Y3CoZn2Al3 (space group P-62m, no. 189) was studied in SevenNet-l3i5 (machine-learned potential), where its unit-cell volume equals 178.3 Å³ and its number of atoms in the cell equals 9.
barium arsenide (space group P-3m1, no. 164) was studied in LDA, where its unit-cell volume equals 178.0 Å³ and its number of formula units Z equals 1.
BaGa2As2 (space group R-3m, no. 166) was studied in r2SCAN, where its unit-cell volume (hexagonal axes, 15 atoms) equals 390.7 Å³.
Pb4SnS5 (space group I4/mmm, no. 139) was studied in PBEsol, where its unit-cell volume equals 503.8 Å³, its number of atoms in the cell equals 20 and its volume per atom equals 25.19 Å³.
thortveitite (Sc2Si2O7) (space group C2/m) was studied in r2SCAN0, where its unit-cell volume equals 249.7 Å³, its number of formula units Z equals 2 and its volume per atom equals 11.35 Å³.
Within r2SCAN, neodymium disilicate (space group P21/c, no. 14) is found to have a unit-cell volume of 546.5 Å³ and a number of formula units Z of 4.
Within SevenNet-l3i5 (machine-learned potential), ZrTiSi4 (space group Amm2, no. 38) is found to have a unit-cell volume of 186.3 Å³ and a number of atoms in the cell of 12.
Within r2SCAN0, Cs2NaLiF4 (space group Amm2) is found to have a unit-cell volume of 301.0 Å³, a number of atoms in the cell of 16 and a volume per atom of 18.81 Å³.